| crystal | space group | case | method | remark | cleaving energy [J/m^2] |
|---|---|---|---|---|---|
| ordered AlSe0.5S0.5 | #160 | freestanding sheet, 4 layers | MACE-MPA-0+D3(BJ) (machine-learned potential) | - | 0.16 |
| Cl2 Mg1 | #51 | freestanding sheet, 1 layer | rev-vdW-DF2 | - | 0.20 |
| HfZrSn2S8 | Pm | sheet, 1 layer | PBE+D3(BJ) | - | 0.35 |
| Ag1 Br4 Ga1 | #12 | freestanding sheet, 1 layer | PBE+D3(BJ) | - | 0.23 |
| ordered In0.25Ga0.75Se | #8 | freestanding sheet, 2 layers | PET-OMat-S+D3(BJ) (machine-learned potential) | - | 0.31 |
| Ga5 In1 Te6 | #8 | freestanding sheet, 2 layers | r²SCAN+D3(BJ) | - | 0.26 |
| mackinawite (FeS) | P4/nmm | sheet, 2 layers | rVV10 | doubtful | 0.50 |
| ordered WS1.5Se0.5 | #8 | freestanding sheet, 1 layer | PET-OMAD-S+D3(BJ) (machine-learned potential) | - | 0.91 |
| Bi2Sb2Se3Te3 | Pm | sheet, 2 layers | PBEsol+D3 | - | 0.52 |
| Br4 Cu1 Ga1 | #10 | freestanding sheet, 3 layers | PBE+D3(BJ) | - | 0.26 |
| Sb2 Te3 | #166 | freestanding sheet, 1 layer | PBE+D3(BJ) | - | 0.47 |
| vulcanite (CuTe) | - | freestanding sheet, 2 layers | PBE+D3 | - | 0.46 |